Computed values

| Compound | Space group | System | Theory | Remark | Result |
|---|---|---|---|---|---|
| Sc4Ga3Si | No. 25 | - | r²SCAN | - | mean E_vac for a set of vacancies 2.10 eV |
| amorphous W45Al25Hf15Si15 (at.%) | - | - | r²SCAN | a learned potential made the glass; some cells are partly ordered | KG electrical resistivity at 300 K 203 μΩ-cm |
| NiCuGa4 | No. 69 | gold atom occupying a nickel lattice site (Au_Ni), 1 in 4 | r²SCAN | - | substitution energy 0.71 eV |
| Ba10Bi7Sb3O30 | P-1 | - | r²SCAN | - | heat of formation -2.14 eV atom⁻¹ |